| formula | space group | method | bulk modulus [GPa] |
|---|---|---|---|
| Cs2NaAsF6 | Fm-3m | PET-MAD-S 1.6 (machine-learned potential) | 40 |
| NbCs₃Te₄ | Pnma | r2SCAN+rVV10 | 13 |
| K₂Mg[B₆O₇(OH)₆]₂·4H₂O | P-1 | r2SCAN | 25 |